{"formula": "Ga4Co6VMn", "sg": "C2/m, #12", "xc": "DFT (PBEsol)", "mixing energy relative to MnCo3Ga2 and VCo3Ga2 in the Cmmm structure [meV per atom]": -14.48, "Poisson's ratio (Hill)": 0.322, "polycrystalline P-wave velocity [km s⁻¹]": 5.976, "transverse sound velocity vt of the polycrystalline aggregate [km s⁻¹]": 3.062, "elastic Debye temperature θD [K]": 453.4}